| compound | symmetry | case | theory | result |
|---|---|---|---|---|
| niobium vanadium ruthenium antimonide (NbVRu₂Sb₂) | Pm, No. 6 | - | DFT-r2SCAN | theoretical least direct gap 0.62 eV; theoretical band gap with spin-orbit coupling 0.39 eV |
| MgGa₂Se₂Te₂ | C2, No. 5 | +1% (100) biaxial strain | DFT-r2SCAN | longest distance from Mg to its first shell of neighbours 2.812 Å; strain normal to the (100) plane -0.979 % |
| lanthanum bismuth oxide (La₃BiO₃) | C2/m, No. 12 | (010) face, La₃BiO₃-terminated, with La₃BiO₃ beneath | DFT-r2SCAN | empty surface states below conduction bottom 0.47 eV; tensile surface stress averaged over directions -0.2 N/m |
| NaBaCeCl6 | P-31c | - | DFT-HSE06 | theoretical band gap 4.84 eV |
| Ba6MgAg5 | Cmmm | - | DFT-r2SCAN | permittivity at 633 nm (ε1) 3.2; permittivity at 633 nm (ε2) 5.2 |
| Ga2Al5P4Sb3 | R3m | - | SevenNet-l3i5 (machine-learned potential) | lowest optical phonon at the zone centre (negative if imaginary) 34.31 cm⁻¹ |
| CoB | Pnma | +1.5% biaxial strain in the (010) plane | MACE-MPA-0 (machine-learned potential) | lowest optical phonon at the zone centre (negative if imaginary) 167.9 cm⁻¹ |
| Sr₂YRh₄Sn₃ intermetallic | P4̄m2, No. 115 | - | DFT-r2SCAN | interband ε2 (0.5 eV) 63; interband ε2 (0.75 eV) 38; interband ε2 (1 eV) 27; interband ε2 (1.25 eV) 24; interband ε2 (1.5 eV) 18; interband ε2 (2 eV) 16 |
| ordered Cd₀.₈₇₅Zn₀.₁₂₅Te | F4̄3m, No. 216 | As incorporated on the Te sublattice (As(Te)) | the study of a defect (r²SCAN+rVV10, along one configuration coordinate) | width of the defect's emission band at half its height, at 300 K 0.13 eV |
| Sc3Pt5 | Cmmm | - | DFT-r2SCAN | states at the Fermi level per eV per atom of its element (Sc 3d) 0.49; states at the Fermi level per eV per atom of its element (Pt 5d) 0.21 |
| C₂₆H₃₆N₂O₁₀Zn | C2, No. 5 | - | r²SCAN+rVV10 | mean Bader basin volume (N) 12.0 Å³; mean Bader basin volume (H) 5.7 Å³; mean Bader basin volume (Zn) 11.5 Å³; mean Bader basin volume (C) 9.1 Å³; mean Bader basin volume (O) 17.2 Å³ |
| Ga₇P₃As₃Sb | R3m, No. 160 | - | GFN1-xTB (tight binding) | volume 24.0 Å³ per atom |
| Pt₅Zn₃ intermetallic | Pbam, No. 55 | using the Pt₅Al₃ cell parameters | DFT-r2SCAN | bulk modulus 211 GPa |
| Zn5Al3 | R-3m | - | DFT-r2SCAN | electrons per atom (filled shells, Zn 3d) 10; band centre from the Fermi level (filled shells, Zn 3d) -7.95 eV; electrons per atom (filled shells, Al 3p) 2.8; band centre from the Fermi level (filled shells, Al 3p) -4.52 eV |
| tetragonal AlGaAs₂ (100) [zincblende (110)] grown on rhombohedral Bi₂Te₃ (0001) | - | - | r²SCAN+rVV10 | work of separation 0.282 J/m²; shortest distance across 3.03 Å |
| Sr2BiSbO6 | C2/m | - | DFT-r2SCAN | elastic constant (C46) -16.6 GPa |